r²SCAN predicts that RuGaO4 in P21/c has a total magnetic moment per formula unit of 0.00 μB.

r²SCAN+U+rVV10 gives MnCsBr3 in P63/mmc a total magnetic moment per formula unit of 0.00 μB.

r²SCAN+rVV10 predicts that GaAsO3 in R-3 has a total magnetic moment per formula unit of 0.00 μB.

LDA gives Fe6LiSi4 in R-3m (remark: another spin order may be lower) a total magnetic moment per formula unit of 8.88 μB.

r²SCAN predicts that Sn4CoFe in I422 has a total magnetic moment per formula unit of 0.00 μB.

HSEsol predicts that MoFe2 in P63/mmc has a total magnetic moment per formula unit of 5.71 μB.

r²SCAN predicts that Ni2PdCuN in P4/mmm has a total magnetic moment per formula unit of 0.99 μB.

r²SCAN+rVV10 gives BiCaK in P4/nmm a total magnetic moment per formula unit of 0.00 μB.

HSE06 gives AlSiCN in Pmn21 a total magnetic moment per formula unit of 0.00 μB.

r²SCAN predicts that Au3NiY4 in Pmm2 has a total magnetic moment per formula unit of 0.00 μB.

r²SCAN+U gives NbCrSr2O6 in Fm-3m a total magnetic moment per formula unit of 0.00 μB.

PBE predicts that Ti2SnB2 in P-6m2 has a total magnetic moment per formula unit of 0.00 μB.

HSE06 predicts that GaIn2Cu3Se6 in C2 has a total magnetic moment per formula unit of 0.00 μB.

r²SCAN predicts that Mn6Y2O9 in C2/m has a total magnetic moment per formula unit of 0.00 μB.

r²SCAN gives LuCuS2 in P3m1 a total magnetic moment per formula unit of 0.00 μB.

r²SCAN+U gives MnAs2O6 in P-31m a total magnetic moment per formula unit of 0.00 μB.